r2SCAN+rVV10 with HSE06 band edges gives MgPSe3 on GaS (remark: this method failed a lab check: barrier for holes) a VBO (GaS relative to MgPSe3) of -0.219 eV. r2SCAN+rVV10 with HSE06 band edges predicts that In2Se3-tet/GaS bilayer (remark: this method failed a lab check: barrier for holes) has a VBO (GaS relative to In2Se3-tet) of -1.33 eV. r2SCAN+rVV10 with HSE06 band edges gives BiI3/PtSTe bilayer (remark: this method failed a lab check: barrier for holes) a VBO (PtSTe relative to BiI3) of 1.807 eV. r2SCAN+rVV10 with HSE06 band edges gives In2Se3-down/In2Se3-up bilayer (remark: unreliable, as it has next to no gap; this method failed a lab check: barrier for holes) a VBO (In2Se3-up relative to In2Se3-down) of -1.236 eV. r2SCAN+rVV10 with HSE06 band edges predicts that YOBr/GeBi2Te4 bilayer (remark: this method failed a lab check: barrier for holes) has a VBO (GeBi2Te4 relative to YOBr) of 2.72 eV. r2SCAN+rVV10 with HSE06 band edges gives InSe/ZrNCl bilayer (remark: this method failed a lab check: barrier for holes) a VBO (ZrNCl relative to InSe) of -0.951 eV.